{"formula": "MoTeS", "sg": "Pnnm", "xc": "r²SCAN+rVV10", "unit cell volume (12 atoms) [Å³]": 260.8, "volume per atom [Å³]": 21.73}